Computed values

- NaBe2AsH2 in P21/m: r2SCAN meta-GGA electron effective mass at 10° from the c axis 0.50 m_e, electron m* (∥ b) 0.65 m_e, effective mass of electrons at an angle of 10° to the normal of the (100) plane 2.6 m_e
- TlPuBr4 in #12: r²SCAN+rVV10 energy above the convex hull 75 meV atom⁻¹, atomisation energy per atom 3.56 eV per atom, mass density 5.94 g/cc, formation energy with SOC -1.513 eV per atom
- YbTl in #221: r2SCAN meta-GGA interband contribution to ε_2 at 0.5 eV 58, interband contribution to ε_2 at 0.75 eV 59, interband contribution to ε_2 at 1 eV 41, interband contribution to ε_2 at 1.25 eV 21, interband contribution to ε_2 at 1.5 eV 17, interband contribution to ε_2 at 2 eV 18
- SrMg2Au in Cmcm: r2SCAN meta-GGA (remark: without LO-TO splitting) highest Γ-point phonon frequency 241 cm⁻¹